Simulation summary

crystal  symmetry  method  result
AgF6PtRb  P312, trigonal  DFT-PBEsol  unit cell volume (9 atoms) 173.2 Å³; volume per atom 19.24 Å³
CWZr  P3m1, trigonal  DFT-PBE  unit cell volume (3 atoms) 43.34 Å³; volume per atom 14.45 Å³
LiMgRbTe2  I-4m2, tetragonal  DFT-HSE06  unit cell volume (Z = 2) 323.1 Å³; volume per atom 32.31 Å³
AlBNSb  P3m1, trigonal  r2SCAN+rVV10  unit cell volume 178.2 Å³; number of atoms in the cell 12
ordered Sr0.5Ca0.5NbO3  P4/mmm, tetragonal  DFT-PBEsol  conventional cell volume (10 atoms) 128.1 Å³
Ca5MgPb3  P63/mcm  DFT-r2SCAN  unit-cell volume (Z = 2) 536.6 Å³
Ga2MgN4Sn  Pmn2_1, orthorhombic  DFT-r2SCAN  unit cell volume 201.6 Å³; number of atoms in the cell 16
CaNb2S4  Pbcm  DFT-r2SCAN  conventional cell volume 557.5 Å³; number of atoms in the cell 28
Br6GeTl4  P4/mnc, tetragonal  r2SCAN+rVV10  cell volume (22 atoms) 684.6 Å³
CaF5Mo  C2/c, monoclinic  r2SCAN+U  unit cell volume 444.6 Å³; number of formula units Z 4
GeMg2O6Ti  C2/m, monoclinic  DFT-HSE06  unit-cell volume 187.3 Å³; number of atoms in the cell 20
BBeLa  P6_3/mmc, hexagonal  DFT-r2SCAN  cell volume V (6 atoms) 98.88 Å³